DFT results

Within DFT (PBEsol), MnFe2NiB2 (Fmm2) is found to have a volume of the conventional unit cell (Z = 4) of 208.6 Å³ and a volume per atom of 8.690 Å³. 2H-NbSe2 was studied in r²SCAN+D3(BJ), where its volume of the conventional unit cell equals 133.7 Å³ and its number of atoms in the cell equals 6.